{"compound": "Ti3VC2Sb2", "space_group": "P3m1", "method": "DFT-r2SCAN", "cell volume [Å³]": 116.5, "number of atoms in the cell": 8, "volume per atom [Å³]": 14.56}
{"compound": "Au2AgSn", "space_group": "P-6m2", "method": "DFT-PBEsol", "cell volume (Z = 1) [Å³]": 84.58}
{"compound": "Pt2PdCoSi4", "space_group": "Pm", "method": "revPBE", "cell volume (8 atoms) [Å³]": 116.6}
{"compound": "bismuth antimonide Bi5Sb3", "space_group": "R3m, No. 160", "method": "r2SCAN+D4", "cell volume (hexagonal axes) [Å³]": 820.6, "number of atoms in the cell": 24}